{"formula": "Ni5Ti3O12", "sg": "R3", "xc": "r2SCAN+U", "shear modulus G [GPa]": 93, "tensile modulus [GPa]": 241}